Simulation summary

* 1e15 cm⁻³ doped Al3InAs4 of thickness 1.15 µm: PBE bands matched to HSE06, with golden-rule ionisation and PBE phonon scattering in an energy-diffusion equation field at which holes ionise 10⁴ times per cm 0.545 MV/cm